Computed values

PBEsol+DMFT run on ScBi3Ru2O9 in C2/m, at 15 GPa finished: γ_el = 41.25 mJ/(mol K²)
PBEsol+DMFT run on Co1 Mn1 in P-6m2, no. 187 finished: γ_el = 9.866 mJ/(mol K²)
PBEsol+DMFT run on hcp Co in P63/mmc finished: γ_el = 12.64 mJ/(mol K²) [measured: Sommerfeld coefficient 4.7 mJ/(mol K²) (hex)]
PBEsol+DMFT run on Ge1 Ti1 V1 in I4/mmm, no. 139 finished: γ_el = 4.917 mJ/(mol K²)